RhP2 in P21/c, on the lattice of AgP2 | r2SCAN | density of states within about 0.4 eV of the Fermi level 0.567 states/eV per atom
YMn2O5 in Pbam | r2SCAN+U | calculated least direct gap 1.80 eV [experiment: optical gap 1.21 eV]
Ca2SnS4 in Pbam | r2SCAN | field gradient Vzz (Ca) 1.95 ×10²¹ V/m² | field gradient's asymmetry (Ca) 0.90 | quadrupole coupling size (Ca) 1.92 MHz | highest NQR line (Ca) 0.376 MHz | field gradient Vzz (Sn) -11.7 ×10²¹ V/m² | field gradient's asymmetry (Sn) 0.26
Sr2MoO5 in C2/m | r2SCAN (remark: has imaginary modes) | most imaginary phonon frequency -26 cm-1 | highest phonon frequency 933 cm-1 | highest longitudinal phonon frequency at gamma 933 cm-1
FePdAs in P4/nmm, double counting: fixed, bands: r2scan, kelvin: 600 | r2SCAN+DMFT at 600 K with a fixed double counting | magnetic ions' share of the states at the poorer edge of the gap by DMFT, taken as 0 if there is no gap or a wide band sets it 0.00 %
amorphous 20.5La2O3–39.7ZrO2–16.4Al2O3–23.3HfO2 (mol%) | r2SCAN+rVV10 (remark: a learned potential made the glass; this method failed its lab check; its conductivities tend to be low) | Allen-Feldman thermal conductivity (600 K) 0.955 W/(m K)
SrZn2YTe4 in P2/m | PBEsol | bulk modulus 43 GPa
orthorhombic Cu3Sn(100)/cubic Mg2Sn(111) stack | r2SCAN+rVV10 with HSE06 band edges (remark: this method failed a lab check: a barrier's change between two metals on one substrate) | electron barrier -0.07 eV | hole barrier 0.11 eV
antiperovskite Co3MgC | r2SCAN (remark: doubtful: the cells may be in different spin or electronic states, so their differences needn't come from the stated change) | density of states within about 0.4 eV of the Fermi level 0.674 states/eV per atom
LaRuAl3 in P63/mmc | r2SCAN | reflectance (450 nm) 47 % | reflectance (550 nm) 49 % | reflectance (633 nm) 48 % | reflectance (650 nm) 48 %
C2H2F5N3S in P21/c | HSE06 | calculated least direct gap 5.98 eV | calculated band gap with spin-orbit coupling 5.98 eV
La4Au3Sn in Pmm2, 119Sn Mössbauer spectrum | r2SCAN | isomer shift against CaSnO3 or SnO2 (Sn) 1.95 mm/s | quadrupole splitting (Sn) 0.62 mm/s | field gradient Vzz (Sn) -7.24 ×10²¹ V/m² | field gradient's asymmetry (Sn) 0.50
I-42d CuAlTe2(110) on Pm-3m BaSnO3(110) | r2SCAN+rVV10 with HSE06 band edges | valence offset (film less substrate) 2.84 eV | conduction offset (film less substrate) 2.37 eV
Ca2Sb2O7 in Imma, Si on Sb's site, site 4d at 0.25 0.25 0.75 | r2SCAN with HSE06 band edges (remark: further charges may be stable) | zero phonon line (electron capture at charge 0) 2.38 eV | relaxation energy (electron capture at charge 0) 1.43 eV | mean phonon energy (electron capture at charge 0) 63 meV | lower bound on the Huang Rhys factor (electron capture at charge 0) 22.8 | classical barrier to nonradiative capture (electron capture at charge 0) 0.16 eV | emission peak if radiative (electron capture at charge 0) 0.95 eV
CaIn5Bi2 in Pbam | r2SCAN+rVV10 | colour CIELAB (L*) 89 | colour CIELAB (a*) 0.00 | colour CIELAB (b*) 1 | colour CIELAB (C*) 1
CsRbPdSe2 in Imm2, (010) surface, 7.6 Å film | HSE12 | calculated smallest direct gap 2.482 eV
alpha-lithium aluminum hydride | r2SCAN | elastic constant (C11) 27.4 GPa | elastic constant (C12) 3.2 GPa | elastic constant (C13) 10.6 GPa | elastic constant (C22) 30.5 GPa | elastic constant (C23) 11.4 GPa | elastic constant (C33) 29.5 GPa
RbZnSbCl6 in P312 | PBEsol | elastic constant C33 15.63 GPa | elastic constant C44 6.36 GPa | Poisson's ratio (Hill average) 0.343 | longitudinal speed of sound in a polycrystal 2.870 km/s | transverse speed of sound in a polycrystal 1.402 km/s | elastic Debye temperature 149.8 K
SrHg2Ge2 in I4/mmm | PBEsol | density of states within about 0.2 eV of the Fermi level 0.368 states/eV per atom
Cm AlGa3N4(010) [wurtzite (11-20)] on P2/c YTaO4(001) | r2SCAN+rVV10 | work of separation 2.71 J/m² | shortest distance across 1.77 Å | interface dipole -0.60 eV
CdSnF6 in R-3, self-trapped hole | r2SCAN | trapping energy 1.47 eV | level above valence band 3.75 eV | distortion energy 2.28 eV
CIn4Cl6O in R3m | HSE06+D3(BJ) | lowest optical phonon at the zone centre (negative if imaginary) -64.31 cm⁻¹
NbRuAl2 in P4/mmm | r2SCAN | resistivity times mean free path, ρλ (in the basal plane) 9.267 10⁻¹⁶ Ω m² | resistivity times mean free path, ρλ (along c) 10.79 10⁻¹⁶ Ω m²
C16H6Cu2N16 in P21/c | HSE06 | calculated least direct gap 3.08 eV
CuNi9O10 in P-1 | r2SCAN+U and HSE06 | highest polar longitudinal frequency 604 cm-1
NbO-type molybdenum mononitride | WC (remark: doubtful: it includes the strain energy of another functional's geometry) | energy relative to the P63/mmc structure 80.80 meV/atom
Ba2PdPH in P21/m | HSE06 | calculated least direct gap 1.10 eV | calculated band gap with spin-orbit coupling 0.74 eV
Na2TlNp3Te6 in C2/m | r2SCAN+rVV10 | electron effective mass 0.56 m_e
AgCoF6 in P-1 | r2SCAN+U+rVV10 and HSE06 | highest polar longitudinal frequency 725 cm-1
14H-silicon carbide | r2SCAN | bulk modulus 228 GPa [experiment: SiC (phase not stated): bulk modulus 214 GPa (polycrystal, ultrasonic)]
beta-chromium phosphate | HSE06 | formation energy -2.4 eV/atom
Tl2Te3 in C2/c, electrons | r2SCAN + SOC (remark: The undoped crystal's own electrons and holes change the coefficient by 10 μV/K or more up to 10¹⁸ per cm³ at 600 K and up to 10¹⁹ at 900 K, and the second set's often at heavier doping and lower temperature too. Those values hang on the gap, and on giving electrons and holes the same relaxation time. r2SCAN usually makes a gap too narrow. HSE06 gives these bands a gap of 0.68 eV) | highest power factor over relaxation time (300 K) 13 ×10¹⁰ W/(m K² s) | highest power factor over relaxation time (600 K) 37 ×10¹⁰ W/(m K² s) | highest power factor over relaxation time (900 K) 56 ×10¹⁰ W/(m K² s)